α-GeTe, under +2.25% shear between [0001] and [1-100] by HSE06 → theoretical smallest direct gap 1.024 eV, energy relative to the unstrained cell 1.400 meV/atom, shear stress 0.687 GPa
CsKH2 (space group R3m) by GGA-PBEsol → theoretical smallest direct gap 2.499 eV
AgMnO4 (space group P21/c), (010) surface, 12.5 Å film by HSE06 → theoretical smallest direct gap 2.235 eV
MgSiO3 (space group Ibam), under +3.38% shear between [001] and [010] by evGW0@r2SCAN → theoretical smallest direct gap 7.965 eV [observed: unstrained MgSiO3 (enstatite, Pbca): band gap = 8.8 eV (300 K, normal-incidence specular reflectance)]
ordered Mg0.2Zn0.8Se (space group I-4m2) by HSE06 → theoretical smallest direct gap 2.532 eV, hole mass (harmonic mean over directions) 0.345 m_e, shear modulus (Hill average) 25.91 GPa, Young's modulus (Hill average) 67.85 GPa, elastic constant C11 101.4 GPa, elastic constant C12 27.69 GPa
ordered GaSe0.5S0.5 (space group Cm), -3% uniaxial deformation along [100], cell otherwise fixed by vdW-DF2 → theoretical smallest direct gap 1.638 eV
Cs2ZnGeCl6 (space group Fm-3m) by HISS (remark: doubtful: the cell's symmetry or starting geometry may have kept it from a lower structure) → theoretical smallest direct gap 4.089 eV, hole mass (harmonic mean over directions) 0.630 m_e
Cu2CdGeSe4 (space group Pmn21), (110) surface, 10.4 Å film by r2SCAN+rVV10 → theoretical smallest direct gap 1.039 eV [observed: bulk Cu2CdGeSe4 (orthorhombic, Pmn21): band gap = 1.2 eV]
Mg2ZnSSe2 (space group Cmc21), (100)-oriented surface, 18.5 Å thick film by HISS+SOC → theoretical smallest direct gap 3.968 eV
CaPb3Ga4O10 (space group P1) by GW (G0W0@r2SCAN) → theoretical smallest direct gap 2.945 eV
C6H4F4Br2P2 (space group P-1) by MS1 → theoretical smallest direct gap 3.255 eV
wurtzite-derived Zn2PN3, (001) in-plane biaxial strain of -1% by GGA-PBEsol → theoretical smallest direct gap 3.390 eV